Computed values

Mn3PdS6 in R-3 was studied in r²SCAN, where its r2SCAN BTE mean free path Λ_50 at 50% thermal conductivity accumulation at 300 K equals 13.9 nm and its Γ_4ph/Γ_total of heat-carrying phonons at 300 K (r2SCAN, BTE) equals 6.2 %.
Pt6AsS11 in P2/m was studied in r²SCAN, where its r2SCAN BTE mean free path Λ_50 at 50% thermal conductivity accumulation at 300 K equals 109.7 nm and its Γ_4ph/Γ_total of heat-carrying phonons at 300 K (r2SCAN, BTE) equals 5.0 %.
YMg2Cr3S8 in R-3m was studied in r²SCAN, where its r2SCAN BTE mean free path Λ_50 at 50% thermal conductivity accumulation at 300 K equals 110.8 nm and its Γ_4ph/Γ_total of heat-carrying phonons at 300 K (r2SCAN, BTE) equals 5.9 %.